Calculations on Ru3Ti2Sb2 in No. 160 with PET-MAD-S 1.6 (machine-learned potential) yield a cell volume (hexagonal axes, 21 atoms) of 351.7 Å³.